Calculated properties

Formula; Space group; System; Theory; Remark; Result
LaInGaSn; Pmmm, orthorhombic; -; r2SCAN; -; "interband imaginary permittivity ε″ at 0.5 eV 83; interband imaginary permittivity ε″ at 0.75 eV 50; interband imaginary permittivity ε″ at 1 eV 40; interband imaginary permittivity ε″ at 1.25 eV 40; interband imaginary permittivity ε″ at 1.5 eV 36; interband imaginary permittivity ε″ at 2 eV 22"
ordered Ga0.2Al0.8N; I-4, tetragonal; uniaxial strain ∥ [110]: +1%; evGW0@r2SCAN; -; calculated minimum vertical band gap 5.237 eV
CaPbF6; R-3, rhombohedral; -; HSE06; doubtful: it includes the strain energy of another functional's geometry; formation energy per atom -2.64 eV per atom
ZrTa3Al2C2; P3m1, trigonal; -; HISS; -; calculated E_gap 0.00 eV
Cu3BSe4; I-42m; -; r2SCAN; -; "position of the reflectivity dip 540 nm; reflectivity at the dip 4 %"
Hf3CoCu2Al3; P-62m, hexagonal; -; r2SCAN; -; "EFG V_zz (Al) -0.97 ×10²¹ V/m²; asymmetry parameter of the electric field gradient at Al 0.06; modulus of the aluminum nuclear quadrupole coupling e²Qq/h 3.43 MHz; position of the highest-frequency peak in the aluminum NQR spectrum 1.03 MHz"
BaSrMgMoO6; F-43m, cubic; -; PBEsol; -; "mass per unit volume 5.80 g/cm3; energy above the convex hull of competing phases 10 meV/atom"
La2MoO6; I41/acd, tetragonal; O 1s core level; HSE06; -; binding energy with respect to the top of the valence band 526.81 eV
RhPt2Zn; Cmmm; -1.5% biaxial strain in the (001) plane; LDA; doubtful; strain-induced change in total energy 9.728 meV/atom
C7H6N2S; P21/m, monoclinic; -; r2SCAN+rVV10; without LO-TO splitting; ω_max(Γ) 3329 1/cm
Ga2TeSe2; I41md, tetragonal; tellurium vacancy; r2SCAN+rVV10 with HSE06 band edges; further charges may be stable; emission linewidth at 300 K for hole capture by the -1 charge state 0.37 eV
YSe2S; Cmcm, orthorhombic; -; HSE06+D3; -; formation energy per atom -1.52 eV per atom
Sc6O6SeS2; P-31m, trigonal; -; r2SCAN; -; bulk modulus B 145 GPa
Hg5O2F5; P-1, triclinic; -; r2SCAN+rVV10; -; volume 15.6 Å^3/atom
PbAs2O6; P63/mcm, hexagonal; -; r2SCAN + spin-orbit coupling; -; r2SCAN+SOC band gap 2.95 eV
V6O11; P-1; -; r2SCAN+U; -; magnetic moment 0.47 Bohr magnetons per atom
Ti6VFe5N2; R-3m, rhombohedral; -; r2SCAN; -; "shear modulus 111 GPa; modulus of elasticity 275 GPa"
ordered Sn0.5Ge0.5Se0.5S0.5; Pmc21, orthorhombic; -; perturbation theory (r2SCAN); -; ε_∞ used in AMSET 13.2
orthorhombic GeS2; Fdd2; at 300 K; r2SCAN+rVV10; -; "cubic anharmonicity of the forces at classical thermal amplitudes as a percentage of the harmonic term 16; four-phonon percentage of the total scattering rate of heat-carrying phonons 35; 100 × κ_C/(κ_P + κ_C) 20"
ordered In0.5Al0.5P0.25Sb0.75; P3m1, trigonal; -; HSE06; doubtful: the gap is so narrow that the bands may be inverted; average electron effective mass 0.08 m_e
pyrochlore Y2Ti2O7; -; -; r2SCAN; -; "EFG V_zz (Y) -13.3 ×10²¹ V/m²; asymmetry parameter of the electric field gradient at Y 0.00; EFG V_zz (Ti) 4.35 ×10²¹ V/m²; asymmetry parameter of the electric field gradient at Ti 0.00; modulus of the titanium nuclear quadrupole coupling e²Qq/h 26.0 MHz; position of the highest-frequency peak in the titanium NQR spectrum 5.57 MHz"
AgZnAsO4; I-4, tetragonal; -; PBEsol; doubtful; hole effective mass (harmonic mean over directions) 2.186 m_e
β-PrZnPO; -; -; r2SCAN; -; "shear modulus 55.6 GPa; modulus of elasticity 141 GPa; Poisson's ratio 0.27; mass per unit volume 5.80 g/cm3; B 102 GPa; universal elastic anisotropy index 0.09"
AgAu2F12; P-1, triclinic; -; r2SCAN+rVV10; -; constant-volume specific heat (Cv, 298 K) 0.419 J g⁻¹ K⁻¹